DFT results

According to r2SCAN+U, MgCoAs2O7 (space group P21/c) has an electric field gradient V<sub>zz</sub> at Mg of -0.85 ×10²¹ V/m², an asymmetry parameter of the electric field gradient at Mg of 0.60, an absolute value of the nuclear quadrupole coupling constant of magnesium of 4.08 MHz, a maximum magnesium nuclear quadrupole resonance (NQR) frequency of 1.16 MHz, an electric field gradient V<sub>zz</sub> at Co of -8.41 ×10²¹ V/m² and an asymmetry parameter of the electric field gradient at Co of 0.68.
According to r2SCAN meta-GGA, BaCa5 (space group P4/mmm) has an electric field gradient V<sub>zz</sub> at Ba of -7.21 ×10²¹ V/m², an asymmetry parameter of the electric field gradient at Ba of 0.00, an absolute value of the nuclear quadrupole coupling constant of barium of 41.1 MHz and a maximum barium nuclear quadrupole resonance (NQR) frequency of 20.6 MHz.
According to r2SCAN+U, Ba<sub>2</sub>CaCuMo<sub>2</sub>F<sub>14</sub> (space group C2/c) has an electric field gradient V<sub>zz</sub> at Mo of -3.50 ×10²¹ V/m², an asymmetry parameter of the electric field gradient at Mo of 0.97, an absolute value of the nuclear quadrupole coupling constant of molybdenum of 1.86 MHz and a maximum molybdenum nuclear quadrupole resonance (NQR) frequency of 0.495 MHz.
According to r2SCAN meta-GGA, KTlGeF<sub>6</sub> (space group P312) has an electric field gradient V<sub>zz</sub> at K of 3.03 ×10²¹ V/m², an asymmetry parameter of the electric field gradient at K of 0.00, an absolute value of the nuclear quadrupole coupling constant of potassium of 4.42 MHz, a maximum potassium nuclear quadrupole resonance (NQR) frequency of 2.21 MHz, an electric field gradient V<sub>zz</sub> at Tl of 1.11 ×10²¹ V/m² and an asymmetry parameter of the electric field gradient at Tl of 0.00.
At the r2SCAN+rVV10 level, Y<sub>6</sub>Si<sub>2</sub>Te<sub>3</sub>S (space group C2/m) shows an electric field gradient V<sub>zz</sub> at Si of -0.19 ×10²¹ V/m², an asymmetry parameter of the electric field gradient at Si of 1, an electric field gradient V<sub>zz</sub> at S of -0.86 ×10²¹ V/m², an asymmetry parameter of the electric field gradient at S of 0.99, an absolute value of the nuclear quadrupole coupling constant of sulfur of 1.44 MHz and a maximum sulfur nuclear quadrupole resonance (NQR) frequency of 0.826 MHz.
At the r2SCAN+rVV10 level, La<sub>3</sub>Ag<sub>3</sub>Sb<sub>4</sub> (space group I-43d) shows an electric field gradient V<sub>zz</sub> at La of 3.03 ×10²¹ V/m², an asymmetry parameter of the electric field gradient at La of 0.00, an absolute value of the nuclear quadrupole coupling constant of lanthanum of 15.1 MHz, a maximum lanthanum nuclear quadrupole resonance (NQR) frequency of 3.23 MHz, an electric field gradient V<sub>zz</sub> at Ag of -2.58 ×10²¹ V/m² and an asymmetry parameter of the electric field gradient at Ag of 0.00.
At the r2SCAN meta-GGA level, Y<sub>2</sub>MgNi<sub>2</sub> (space group Cmmm) shows an electric field gradient V<sub>zz</sub> at Ni of 4.43 ×10²¹ V/m², an asymmetry parameter of the electric field gradient at Ni of 0.50, an absolute value of the nuclear quadrupole coupling constant of nickel of 17.3 MHz and a maximum nickel nuclear quadrupole resonance (NQR) frequency of 9.02 MHz.
According to r2SCAN+rVV10, AgCuScSe<sub>3</sub> (space group Cmcm) has an electric field gradient V<sub>zz</sub> at Sc of 1.64 ×10²¹ V/m², an asymmetry parameter of the electric field gradient at Sc of 0.44, an absolute value of the nuclear quadrupole coupling constant of scandium of 8.74 MHz and a maximum scandium nuclear quadrupole resonance (NQR) frequency of 1.84 MHz.